Crystal  Space group  Functional  Energy above hull [meV/atom]  Density [g/cm³]  Formation energy with spin-orbit coupling [eV/atom]
monoclinic FeThCl₆  C2/c  r²SCAN+U+rVV10  76  3.71  -1.942